Task: estimate the DFT-r2SCAN result for weberite-type Na₂Te₂O₇ (absolute temperature 300 K).
Answer: 50% thermal conductivity accumulation frequency at 100 nm grain size 76 1/cm and 90% thermal conductivity accumulation frequency at 100 nm grain size 311 1/cm

Q: What does DFT-r2SCAN give for RaAc₂PtO₅ in P4/mbm (absolute temperature 600 K)?
A: The 50% thermal conductivity accumulation frequency at 100 nm grain size is 80 1/cm and the 90% thermal conductivity accumulation frequency at 100 nm grain size is 316 1/cm.

Q: What does DFT-r2SCAN give for BaSrF4 in P4/mmm (at 300 K)?
A: The 50% thermal conductivity accumulation frequency at 100 nm grain size is 75 1/cm and the 90% thermal conductivity accumulation frequency at 100 nm grain size is 207 1/cm.

Task: estimate the r2SCAN+rVV10 result for ordered CdTe₀.₅S₀.₅ in I4̄2d (absolute temperature 300 K).
Answer: 50% thermal conductivity accumulation frequency at 100 nm grain size 33 1/cm and 90% thermal conductivity accumulation frequency at 100 nm grain size 92 1/cm

Q: What does DFT-r2SCAN give for tetragonal Ba₂YTaO₆ (absolute temperature 300 K)?
A: The 50% thermal conductivity accumulation frequency at 100 nm grain size is 125 1/cm and the 90% thermal conductivity accumulation frequency at 100 nm grain size is 330 1/cm.

Task: estimate the DFT-r2SCAN result for Y₂TeO₆ in P2₁2₁2₁ (absolute temperature 300 K).
Answer: 50% thermal conductivity accumulation frequency at 100 nm grain size 68 1/cm and 90% thermal conductivity accumulation frequency at 100 nm grain size 159 1/cm

Q: What does DFT-r2SCAN give for LiCaAs in Pnma (absolute temperature 600 K)?
A: The 50% thermal conductivity accumulation frequency at 100 nm grain size is 82 1/cm and the 90% thermal conductivity accumulation frequency at 100 nm grain size is 138 1/cm.

Task: estimate the DFT-r2SCAN result for GdScO₃ in R3̄ (absolute temperature 600 K).
Answer: 50% thermal conductivity accumulation frequency at 100 nm grain size 65 1/cm and 90% thermal conductivity accumulation frequency at 100 nm grain size 272 1/cm

Q: What does DFT-r2SCAN give for α-Li₃BO₃ (absolute temperature 600 K)?
A: The 50% thermal conductivity accumulation frequency at 100 nm grain size is 101 1/cm and the 90% thermal conductivity accumulation frequency at 100 nm grain size is 273 1/cm.

Task: estimate the r2SCAN+U result for Sr₂MnTaO₆ in P2₁/c (absolute temperature 600 K).
Answer: 50% thermal conductivity accumulation frequency at 100 nm grain size 82 1/cm and 90% thermal conductivity accumulation frequency at 100 nm grain size 381 1/cm

Q: What does DFT-r2SCAN give for Li₆TeO₆ in R3̄ (absolute temperature 300 K)?
A: The 50% thermal conductivity accumulation frequency at 100 nm grain size is 79 1/cm and the 90% thermal conductivity accumulation frequency at 100 nm grain size is 332 1/cm.

Task: estimate the r2SCAN+rVV10 result for As₂Te₅ in C2/m (absolute temperature 600 K).
Answer: 50% thermal conductivity accumulation frequency at 100 nm grain size 39 1/cm and 90% thermal conductivity accumulation frequency at 100 nm grain size 124 1/cm

Q: What does DFT-r2SCAN give for Sb₃O₄Cl in P2/c (absolute temperature 300 K)?
A: The 50% thermal conductivity accumulation frequency at 100 nm grain size is 51 1/cm and the 90% thermal conductivity accumulation frequency at 100 nm grain size is 340 1/cm.

Task: estimate the DFT-r2SCAN result for Sr₂GeO₄ in Pna2₁ (absolute temperature 300 K).
Answer: 50% thermal conductivity accumulation frequency at 100 nm grain size 46 1/cm and 90% thermal conductivity accumulation frequency at 100 nm grain size 133 1/cm

Q: What does DFT-r2SCAN give for Li6UO6 in R-3m (at 300 K)?
A: The 50% thermal conductivity accumulation frequency at 100 nm grain size is 84 1/cm and the 90% thermal conductivity accumulation frequency at 100 nm grain size is 254 1/cm.

Task: estimate the r2SCAN+rVV10 result for RbSn₄S₈ in C2/m (absolute temperature 300 K).
Answer: 50% thermal conductivity accumulation frequency at 100 nm grain size 70 1/cm and 90% thermal conductivity accumulation frequency at 100 nm grain size 148 1/cm

Q: What does DFT-r2SCAN give for CuBSe2 in Pna21 (at 300 K)?
A: The 50% thermal conductivity accumulation frequency at 100 nm grain size is 55 1/cm and the 90% thermal conductivity accumulation frequency at 100 nm grain size is 166 1/cm.

Task: estimate the r2SCAN+rVV10 result for GeP in R3m (absolute temperature 300 K).
Answer: 50% thermal conductivity accumulation frequency at 100 nm grain size 101 1/cm and 90% thermal conductivity accumulation frequency at 100 nm grain size 157 1/cm

Q: What does DFT-r2SCAN give for CdBeO2 in Pna21 (at 300 K)?
A: The 50% thermal conductivity accumulation frequency at 100 nm grain size is 78 1/cm and the 90% thermal conductivity accumulation frequency at 100 nm grain size is 392 1/cm.

Q: What does DFT-r2SCAN give for RbEu(SO₄)₂ in C2/c (absolute temperature 300 K)?
A: The 50% thermal conductivity accumulation frequency at 100 nm grain size is 44 1/cm and the 90% thermal conductivity accumulation frequency at 100 nm grain size is 170 1/cm.

Q: What does DFT-r2SCAN give for TiMnIrGe in F4̄3m (absolute temperature 600 K)?
A: The 50% thermal conductivity accumulation frequency at 100 nm grain size is 93 1/cm and the 90% thermal conductivity accumulation frequency at 100 nm grain size is 238 1/cm.

Task: estimate the r2SCAN+rVV10 result for CaIn₂Se₄ in Cccm (absolute temperature 300 K).
Answer: 50% thermal conductivity accumulation frequency at 100 nm grain size 45 1/cm and 90% thermal conductivity accumulation frequency at 100 nm grain size 115 1/cm

Q: What does DFT-r2SCAN give for RbDy(SO4)2 in Pnna (at 300 K)?
A: The 50% thermal conductivity accumulation frequency at 100 nm grain size is 51 1/cm and the 90% thermal conductivity accumulation frequency at 100 nm grain size is 143 1/cm.

Q: What does r2SCAN+rVV10 give for CaCuVTe₃ in P2₁/m (absolute temperature 300 K)?
A: The 50% thermal conductivity accumulation frequency at 100 nm grain size is 40 1/cm and the 90% thermal conductivity accumulation frequency at 100 nm grain size is 102 1/cm.